DFT results

cotunnite-type lead dibromide
functional: r²SCAN+D4
unit cell volume (12 atoms): 369.2 Å³

Cs<sub>11</sub>O<sub>3</sub>Te<sub>2</sub> (R-3c)
functional: r²SCAN+rVV10
unit cell volume (hexagonal axes, Z = 6): 4412 Å³

FeCu2PtNi4 (P4mm)
functional: PBE
unit cell volume (8 atoms): 95.54 Å³

potassium tellurate(IV) (Cc)
functional: r2SCAN
unit cell volume: 479.4 Å³
number of atoms in the cell: 24

intermetallic Au<sub>3</sub>Bi<sub>3</sub>In<sub>2</sub> (Pmmm)
functional: HSE06
unit cell volume (Z = 1): 195.2 Å³

Al<sub>2</sub>PSb (R3m)
functional: MS1
unit cell volume (hexagonal axes): 300.0 Å³
number of formula units Z: 3

tungsten boride (W<sub>2</sub>B<sub>3</sub>) (Imm2)
functional: AM05
unit cell volume (10 atoms): 95.81 Å³

CrVO4-type PVO4 (Cmcm)
functional: PET-OMat-S (machine-learned potential)
remark: not the ground state
unit cell volume (Z = 4): 271.7 Å³

lanthanum oxytelluride (I4/mmm)
functional: LDA
unit cell volume: 210.3 Å³
number of formula units Z: 2

ScAlTe2H2 (Pmm2)
functional: PBEsol
unit cell volume: 101.0 Å³
number of atoms in the cell: 6

Sc2PtGa (P4/mmm)
functional: WC
unit cell volume (Z = 1): 71.01 Å³

Na<sub>2</sub>Zn(CO<sub>3</sub>)<sub>2</sub> (R-3)
functional: r2SCAN
unit cell volume (hexagonal axes): 341.9 Å³
number of formula units Z: 3

K3Mo10O30 (C2/m)
functional: BEEF-vdW
unit cell volume (86 atoms): 1300 Å³

MgAlB4 (P6/mmm)
functional: r2SCAN
unit cell volume: 53.40 Å³
number of formula units Z: 1

hafnium tin tantalum oxide (Hf<sub>12</sub>Sn<sub>3</sub>TaO<sub>32</sub>) (P1)
functional: r²SCAN0
unit cell volume: 576.5 Å³
number of atoms in the cell: 48
volume per atom: 12.01 Å³

CuGeC (P3)
functional: r2SCAN
unit cell volume (72 atoms): 1136 Å³

manganese titanium oxide (MnTiO<sub>4</sub>) (P2<sub>1</sub>2<sub>1</sub>2)
functional: r2SCAN
unit cell volume (12 atoms): 115.6 Å³

RuCu4Ni4 (I4/mmm)
functional: MACE-MPA-0 (machine-learned potential)
unit cell volume: 211.8 Å³
number of atoms in the cell: 18
volume per atom: 11.77 Å³

beryllium copper scandium telluride (Be<sub>2</sub>CuScTe<sub>4</sub>) (Ama2)
functional: HSE06
unit cell volume: 847.5 Å³
number of atoms in the cell: 32

B<sub>4</sub>N<sub>3</sub>P (Pmm2)
functional: PBE+D3(BJ)
unit cell volume: 84.25 Å³
number of formula units Z: 1
volume per atom: 10.53 Å³

pyrite-type SiP2 (Pa-3)
functional: PBEsol
unit cell volume (Z = 4): 184.5 Å³
volume per atom: 15.38 Å³

Zr3AgAl3Si2 (P-62m)
functional: PET-OMat-S (machine-learned potential)
unit cell volume: 157.6 Å³
number of formula units Z: 1

molybdenum nickel boride (Mo<sub>3</sub>NiB<sub>3</sub>) (Cmcm)
functional: r2SCAN
unit cell volume: 286.7 Å³
number of formula units Z: 4

yttrium rhodium telluride (YRhTe) (F-43m)
functional: PBEsol
unit cell volume (12 atoms): 268.3 Å³
volume per atom: 22.36 Å³